Computed values

| Compound | Symmetry | Functional | Result |
|---|---|---|---|
| Mg2AlGa3O8 | R-3m, #166 | HSE06 hybrid DFT | unit cell volume (hexagonal axes) 424.8 Å³; number of formula units Z 3; volume per atom 10.11 Å³ |
| Ti5C3As2 | R-3m, #166 | r2SCAN meta-GGA | unit cell volume (hexagonal axes) 378.0 Å³; number of atoms in the cell 30 |
| Au2RuO6 | C2/m, #12 | r2SCAN meta-GGA | volume of the unit cell (Z = 2) 261.5 Å³; volume per atom 14.53 Å³ |
| Sr4Cu2O7 | P21/c, #14 | r²SCAN+U | unit cell volume 360.6 Å³; number of formula units Z 2; volume per atom 13.87 Å³ |
| LaRhGeO | P4/nmm, #129 | r2SCAN meta-GGA | cell volume 147.8 Å³; number of formula units Z 2 |
| Pb2SSe | P4/nmm | SevenNet-l3i5 (machine-learned potential) | cell volume V 228.9 Å³; number of formula units Z 2; volume per atom 28.61 Å³ |
| CaAuSb | P63/mmc, #194 | r2SCAN meta-GGA | cell volume (6 atoms) 153.8 Å³ |
| Ca2SnI3 | P3m1, #156 | r²SCAN+rVV10 | unit cell volume (Z = 2) 452.8 Å³ |
| Ti2Ag | I4/mmm, #139 | PET-MAD (a learned potential that was trained on r²SCAN), at its own relaxed structure and not DFT's | unit-cell volume (6 atoms) 102.7 Å³ |
| Ru2Co3Ni3 | P4mm, #99 | DFT (PBE) | unit-cell volume 93.98 Å³; number of atoms in the cell 8 |
| ScFe4As2 | P42/mnm, #136 | CHGNet 0.3.0 (machine-learned potential) | conventional cell volume 193.3 Å³; number of formula units Z 2 |
| Cr | Im-3m | ADP (force field) | unit cell volume 23.89 Å³; number of atoms in the cell 2 |
| Y3CoAl3Si2 | P-62m | r2SCAN meta-GGA | cell volume 169.1 Å³; number of formula units Z 1; volume per atom 18.79 Å³ |
| Nb4MnFeGe | P2/m, #10 | r2SCAN meta-GGA | volume of the unit cell (7 atoms) 110.0 Å³ |
| RuPdNi2Si4 | Pm, #6 | SevenNet-0 (machine-learned potential) | unit cell volume 106.4 Å³; number of atoms in the cell 8 |
| ordered Cd0.25Hg0.25Zn0.5Te0.25Se0.75 | Pm, #6 | GAM | cell volume (8 atoms) 241.2 Å³ |